Calculated properties

Na2CeF6 (space group P321) / DFT-r2SCAN / volume 12.5 Å³ per atom
KTbTe4 (space group P4/nbm) / DFT-r2SCAN / volume 34.5 Å³ per atom
LaMg (space group Fd-3m) / DFT-r2SCAN / formation energy 0.06 eV per atom; vs experimental value: LaMg (Pm-3m): formation enthalpy = -24.3 kJ/mol (298 K)
InGaTe2 (space group P6_3mc), sheet, layer count 3 / PBE+D3(BJ) (remark: doubtful) / surface electron affinity 4.14 eV
KIr2Te2 (space group I4/mmm), treated as non-magnetic / r2SCAN+rVV10 / density 9.18 g/cm³ / cohesive energy 4.44 eV/atom / states at Fermi level 0.379 per eV per atom
Li2CdCl4(0001) surface (space group R-3m) / band alignment in G0W0 (on r2SCAN's bands) / surface ionisation energy by G0W0 9.74 eV / surface electron affinity by G0W0 at the most stable face 4.00 eV
L12 Zr3Al, under 2 GPa / DFT-r2SCAN / density of states within about 0.2 eV of the Fermi level 0.689 states/eV per atom / mean Fermi velocity 3.387 10⁵ m/s
Rb2CdI4 (space group P2_1/m) / DFT-HSE06 / calculated least direct gap 3.78 eV
MgPdZnGe (space group F-43m) / DFT-r2SCAN / density 7.07 g/cm³ / energy above competing phases 237 meV/atom / cohesive energy 2.98 eV/atom / states at Fermi level 0.32 per eV per atom
TaVBe4 (space group P-6m2) / DFT-r2SCAN / largest atomic moment 1.07 μB / magnetisation 0.00 T / size of the spin polarisation at Fermi level 0.0 % / lead of parallel spins over the best other order -2 meV per magnetic atom
LiOH·H2O (space group Cm) / DFT-HSE06 / calculated least direct gap 6.86 eV
CrVCl4 (space group P2/m) / r2SCAN+U / calculated least direct gap 1.08 eV
LiCrV6O8 (space group P2/m) / r2SCAN+U / largest atomic moment 2.43 μB / magnetisation 0.23 T / lead of parallel spins over the best other order -362 meV per magnetic atom
MnFeAs (space group P-62m) / DFT-r2SCAN / magnetic moment 1.60 μB per atom
HfZr2O6 (space group P4_2/nmc) / DFT-r2SCAN / density 7.51 g/cm³ / energy above competing phases 34 meV/atom / cohesive energy 7.59 eV/atom
Y2BeO4 (space group Pnma) / DFT-r2SCAN / magnetic moment 0.00 μB per atom
ThOF2 (thorium oxydifluoride) (space group Pnma) / DFT-r2SCAN / density 8.49 g/cm³ / energy above competing phases 53 meV/atom / cohesive energy 6.94 eV/atom; vs experimental value: ThOF2 (phase not stated): density = 9.1 g/cm³
MoBrF2 (space group I4_1/amd) / r2SCAN+U / volume 24.2 Å³ per atom
Ba2InO2N (space group Cmc2_1) / DFT-r2SCAN / density 6.42 g/cm³ / energy above competing phases 91 meV/atom / cohesive energy 4.61 eV/atom
RuIrAgCu (space group P3m1) / PET-MAD-S 1.6 (machine-learned potential) / volume 14.2 Å³ per atom
delafossite cuprous aluminate (space group R-3m) / DFT-PBEsol / lattice constant a 2.851 Å / lattice constant c 16.93 Å / density 5.124 g/cm³ / mean distance to the nearest neighbour 1.869 Å / shortest distance from Cu to its first shell of neighbours 1.856 Å / longest distance from Cu to its first shell of neighbours 1.856 Å; vs experimental value: a = 2.87, c = 16.98 Å (CsCl2I type), density = 5.104 g/cm³ (rhombohedral, X-ray)
TiC (titanium monocarbide) (space group P6_3/mmc) / DFT-r2SCAN / density 4.64 g/cm³ / cohesive energy 6.68 eV/atom / states at Fermi level 0.24 per eV per atom; vs experimental value: TiC (Fm-3m): density = 4.9 g/cm³ (fibre); TiC (rock salt, Fm-3m): cohesive energy = 7.3 eV per atom
FeSb2O6 (space group P-31m) / r2SCAN+U / bulk modulus 138 GPa
Mo (molybdenum), under 5 GPa / DFT-r2SCAN / phonon-limited resistivity at 300 K 5.0 μΩ cm; vs experimental value: Mo (Im-3m) at ambient pressure: resistivity = 5 μΩ cm (bulk)
SnP (tin monophosphide) (space group P6_3/mmc), compare: mixture / PBEsol against the same mixture / energy in PBEsol above the mixture of its competing phases 142 meV per atom
Sc2AsP (space group P4/mmm) / DFT-PBEsol / density 4.291 g/cm³ / mean distance to the nearest neighbour 2.666 Å / mean distance from As to its 6 nearest neighbours 2.666 Å / mean distance from P to its 6 nearest neighbours 2.666 Å
HgHfSe2 (space group R-3m) / DFT-r2SCAN / density 7.87 g/cm³ / energy above competing phases 30 meV/atom / cohesive energy 4.11 eV/atom
HfTaC2 (space group P4/mmm) / DFT-r2SCAN / lowest optical phonon at the zone centre (negative if imaginary) 160.5 cm⁻¹ / resistivity from phonons at 300 K (in the basal plane) 20.64 μΩ cm / resistivity from phonons at 300 K (along c) 14.58 μΩ cm / electron-phonon coupling constant λ 0.668 / electrons' mean free path at 300 K 6.000 nm
KTlO2 (space group R-3m) / DFT-PBE / magnetic moment 0.00 μB per atom
TiSi3C4 (space group P-4m2) / DFT-PBEsol / volume 11.0 Å³ per atom
TiNbO4 (space group Pca2_1), -3.6% biaxial (100) strain at constant perpendicular cell length / DFT-PBEsol (remark: doubtful) / density of states within about 0.4 eV of the Fermi level 0.483 states/eV per atom
YMgFe2S4 (space group Ima2) / DFT-r2SCAN / calculated band gap 0.51 eV